Computed values

Within DFT (r2SCAN), Co2MnCr [P4/mmm, No. 123] is found to have a Drude plasma energy ħΩ_p of 3.53 eV, an RMS Fermi velocity of 2.42 ×10⁵ m/s, a λ × ρ_0 of 11.1 ×10⁻¹⁶ Ω m², a minimum plasma frequency of 3.48 eV, a Drude plasma energy (maximum over directions) of 3.56 eV and a resistivity–mean free path product along the best axis of 10.7 ×10⁻¹⁶ Ω m².
Y2S3 [R-3c, No. 167] was studied in r2SCAN+rVV10, where its basal-plane hole effective mass equals 1.6 m0 and its effective mass of holes in the c direction equals 1.3 m0.
V5TiC3 [R3, No. 146] was studied in SevenNet-0 (machine-learned potential), where its softest optical mode frequency at q = 0 (negative if unstable) equals 171.1 cm⁻¹.
Within DFT (r2SCAN), La2O2Te [I4/mmm, No. 139] is found to have a formation energy of -3.30 eV atom⁻¹.
Within r2SCAN+rVV10, LaCa3As3 [P2_13, No. 198] is found to have an E_hull of 0.0 meV/atom, an energy of cohesion of 4.39 eV atom⁻¹ and a mass density of 4.40 g cm⁻³.
PtPdFe4B4 [P4/m, No. 83] (no spin) was studied in WC (remark: doubtful: it includes the strain energy of another functional's geometry), where its total energy with respect to the ferromagnetically initialised solution equals 160.5 meV per Fe atom.
PtCa2P [Amm2, No. 38] was studied in DFT (r2SCAN), where its ε_2^inter(0.5 eV) equals 21, its ε_2^inter(0.75 eV) equals 12, its ε_2^inter(1 eV) equals 11, its ε_2^inter(1.25 eV) equals 5.7, its ε_2^inter(1.5 eV) equals 4.9 and its ε_2^inter(2 eV) equals 12.
Al3Ru4Nb [I4_1/amd, No. 141] was studied in PET-MAD-S 1.6 (machine-learned potential), where its G_H equals 114.8 GPa, its Young's modulus E in the Hill approximation equals 290.0 GPa, its maximum zone-centre vibrational frequency of the computational cell equals 360.3 cm⁻¹, its total-energy difference E − E(ordered P4/mmm) equals -1.625 meV/atom, its Hill-averaged Poisson ratio equals 0.263 and its speed of sound (longitudinal, polycrystalline) equals 6.438 km/s.